Simulation summary

When CaNi8In3 (R3m) is calculated with DFT (r2SCAN), the unit cell volume (hexagonal axes) is 500.4 Å³, the number of formula units Z is 3 and the volume per atom is 13.90 Å³. We ran HISS on Mn3SnN (Cmcm) (remark: doubtful: it relaxed to a cell whose proportions differ from the given one's by over 8%) and found that its unit cell volume is 332.1 Å³ and its number of formula units Z is 4. When orthorhombic palladium tin antimonide (Pd₂SnSb) (#57) is calculated with DFT (r2SCAN), the unit cell volume (Z = 4) is 325.1 Å³. We ran BLYP on cubic barium zirconium titanium oxide (Ba₂ZrTiO₆) (#225) and found that its unit cell volume is 580.8 Å³, its number of formula units Z is 4 and its volume per atom is 14.52 Å³. We ran DFT (r2SCAN) on Cr6RhIr5 (Immm) and found that its unit cell volume (24 atoms) is 326.6 Å³. We ran DFT-PBEsol on orthorhombic intermetallic Zr₃Nb₃Ir₂ (#25) and found that its unit cell volume (Z = 1) is 142.6 Å³. We ran SG4 on monoclinic cadmium copper indium selenide (Cd₂CuInSe₄) (#8) and found that its unit cell volume is 417.4 Å³ and its number of atoms in the cell is 16. When cubic intermetallic RuFeNiAl (#216) is calculated with PET-OMat-S (machine-learned potential), the unit cell volume is 202.4 Å³, the number of atoms in the cell is 16 and the volume per atom is 12.65 Å³. When tetragonal zirconium platinum gallium antimonide (Zr₂Pt₂GaSb) (#122) is calculated with PET-OMAD-S (machine-learned potential), the unit cell volume is 487.2 Å³ and the number of atoms in the cell is 24. When orthorhombic intermetallic Mo₂NiRh (#65) is calculated with DFT (LDA), the unit cell volume (8 atoms) is 106.6 Å³. When AlP3 (R-3m) is calculated with DFT-PBEsol, the unit cell volume (hexagonal axes, Z = 6) is 396.6 Å³. When RbBiO2 (R-3m) is calculated with SevenNet-l3i5 (machine-learned potential), the unit cell volume (hexagonal axes) is 231.3 Å³ and the number of atoms in the cell is 12. When Sr2TiSnO6 (I4/m) is calculated with DFT-PBEsol, the unit cell volume (20 atoms) is 249.4 Å³ and the volume per atom is 12.47 Å³. We ran DFT (r2SCAN) on rhombohedral CsGeH₃ (#160) and found that its unit cell volume (hexagonal axes) is 301.1 Å³ and its number of formula units Z is 3. We ran MACE-MPA-0 (machine-learned potential) on hexagonal intermetallic ThPt₃ (#194) and found that its unit cell volume (8 atoms) is 153.5 Å³. When Nb2Ni (I4/mcm) is calculated with PET-OMat-S (machine-learned potential), the unit cell volume is 189.5 Å³, the number of atoms in the cell is 12 and the volume per atom is 15.79 Å³.